compound & space group & method & result \\
\hline
B19 MoIr & - & r²SCAN & plasma energy 7.0 eV; root mean square Fermi speed 0.65 ×10⁶ m/s; coupling weighted logarithmic mean phonon energy 20 meV; coupling weighted root mean square phonon energy 21 meV; lambda times mean square phonon energy 240 meV²; phonon energy below which half of lambda lies 21 meV \\
EuGaTeO$_{6}$ & P$\bar{3}$1c, trigonal & r²SCAN & magnetisation 0.61 T \\